Calculated properties

crystal, space group, system, theory, remark, result
monoclinic MoF5, C2/c, -, r2SCAN+rVV10, -, highest spin moment of any atom 0.576 Bohr magnetons
orthorhombic Ag2SnTe3, Cmc21, at T = 300 K, r2SCAN+rVV10, -, third-order force as a percentage of the second-order force for classical thermal displacements 25; percentage contribution of four-phonon processes to the scattering of heat-carrying phonons 35; 100 × κC/(κP + κC) 15
Ta2VW3, P4/mmm, "(110) surface, 8.9 Å film", r²SCAN, -, surface energy σ 3.0 J/m^2
monoclinic Th2MoO4(AsO4)2, C2/c, -, HSE, -, calculated direct gap Eg^dir 5.23 eV
triclinic AgMg(CO3)2, P-1, at T = 600 K, r²SCAN, -, a-axis lattice thermal conductivity of a single 100 nm grain 3.6 W/(m K); intragrain lattice thermal conductivity along b for a grain size of 100 nm 2.7 W/(m K); grain-interior phonon thermal conductivity parallel to c at 100 nm grain size 2.5 W/(m K)
ReO3 on diamond(100), -, -, r²SCAN, -, interfacial energy γ 1.69 J/m^2
monoclinic Ge3SbTe6, P21/m, -, r2SCAN+rVV10, -, ΔEf 0.0 eV/atom
tetragonal Tb2RhAl4Si2, I4/mmm, -, r²SCAN, 4f moments left out, net magnetic moment μ 0.0 μB/atom
Cs2UAs2S6, C2/m, -, r2SCAN+rVV10, -, mean Bader charge on cesium atoms 0.83 e; mean Bader charge on uranium atoms 2.16 e; mean Bader charge on arsenic atoms 0.60 e; mean Bader charge on sulfur atoms -0.84 e
CaV0.875Zr0.125O3, Pnma, disordered solid solution, r2SCAN+U, -, E_mix 10.9 meV/atom; symmetric Margules parameter W 0.499 eV per shared site; D_calc 4.33 g/cc; (V − V_Vegard)/V_Vegard 0.4 %
Sc5RuPd4, P4/mmm, -, r2SCAN+rVV10, -, cell volume per atom 17 Å³/atom
BaAg2IrBr8, P-1, -, r2SCAN+rVV10, -, principal EFG component Vzz at the Ag site 3.75 ×10²¹ V/m²; principal EFG component Vzz at the Ba site 8.84 ×10²¹ V/m²; electric field gradient asymmetry η at the barium nucleus 0.76; magnitude of e²qQ/h at the Ba site 50.4 MHz; highest NQR transition frequency for Ba 27.6 MHz
tetragonal (NH4)2CuBr4·2H2O, P42/mnm, -, r2SCAN+rVV10, -, VB effective density of states at 300 K 2.3e+19 cm^-3; separation of the two highest valence bands in the VBM spin channel 0.21 eV; ΔE to VB top of opposite spin 0.34 eV
Co(0001) bonded to Ti-terminated tetragonal perovskite-structured PbTiO3(100), -, -, r2SCAN+rVV10 with HSE06 band edges, -, Schottky barrier Φn 0.91 eV
tetragonal EuHBr, P4/nmm, -, r²SCAN, -, phonon cutoff frequency 1013 cm-1; frequency of the uppermost LO branch as q → 0 1013 cm-1; first moment of the normalized phonon density of states 349 cm-1; Debye temperature from the mean phonon frequency 670 K; widest gap in the phonon density of states 644 cm-1; zero-point energy correction 64.9 meV/atom
triclinic C6H20N4Si, P-1, -, HSE, -, calculated direct gap Eg^dir 5.27 eV; calculated band gap with SOC 5.13 eV
Zn2SiTe4, I-42m, -, r2SCAN+rVV10, -, average frequency weighted by the Zn partial VDOS 138 cm-1; average frequency weighted by the Si partial VDOS 321 cm-1; average frequency weighted by the Te partial VDOS 108 cm-1
trigonal HfNbS4, P-3m1, +2.4% [1-100] uniaxial strain, rVV10, -, calculated bandgap 0.0 eV
rhombohedral PbSnTe2, R3m, "(11-20) slab, slab thickness = 8.8 Å", vdW-DF2, -, surface IP 4.9 eV
VFe9Al2, P4/mmm, -, r²SCAN, -, nearest-neighbour bond length d(Fe–Al) 2.52 angstrom; nearest-neighbour Fe–Fe distance 2.52 angstrom; nearest-neighbour bond length d(V–Fe) 2.52 angstrom
monoclinic CuSO4, P21/m, at T = 300 K, r2SCAN+rVV10, -, median velocity of phonons carrying heat along the worst-conducting direction 1.5 km s⁻¹; median heat-carrier lifetime in the least thermally conductive direction 7.3 ps
PdSeF6, R-3, -, r2SCAN shifted to the HSE06 gap, -, zero-frequency electronic refractive index 1.91; high-frequency dielectric constant 3.65; refractive index at 589 nm 2.04; optical birefringence (λ → ∞) 0.056; birefringence Δn at 589 nm 0.068; Abbe value 7.1
trigonal K2LiMnH6, P-3m1, -, r²SCAN, -, mean Mn spin magnetic moment including the spin polarization it induces 2 Bohr magnetons
orthorhombic Ta4Mn2Si5, Ibam, -, r²SCAN, -, maximum spin moment within an atomic sphere 2.64 Bohr magnetons; energy of the lowest competing magnetic order relative to the lowest altermagnetic order -375 meV per magnetic atom